Simulation summary

We ran r²SCAN on AgAlGeS4 [C2] and found that its cell volume V is 950.0 Å³ and its number of atoms in the cell is 42.
When HfTi₂PdN [P4/mmm, tetragonal] is calculated with r²SCAN, the unit cell volume is 73.55 Å³ and the number of atoms in the cell is 5.
We ran PET-OMat-S (machine-learned potential) on rubidium hexafluororuthenate(V) (RbRuF₆) [R-3m, rhombohedral] and found that its volume of the unit cell (hexagonal axes) is 421.0 Å³, its number of formula units Z is 3 and its volume per atom is 17.54 Å³.
We ran r²SCAN on VMoN₂ [P-6m2, hexagonal] and found that its conventional cell volume (Z = 1) is 37.20 Å³.
When gallium(II) sulfide (GaS) [C2/m, monoclinic] is calculated with r²SCAN+D3(BJ), the unit-cell volume (24 atoms) is 521.9 Å³ and the volume per atom is 21.75 Å³.
When actinium nitride (AcN) [P6₃mc, hexagonal] is calculated with r²SCAN+rVV10, the unit cell volume is 98.60 Å³ and the number of formula units Z is 2.
We ran MACE-MPA-0 (machine-learned potential) on PbMnTi₂O₆ [P4/mmm, tetragonal] and found that its volume of the unit cell (10 atoms) is 121.6 Å³.
When InGaAlAs3 [Cm] is calculated with LDA, the cell volume is 285.5 Å³ and the number of atoms in the cell is 12.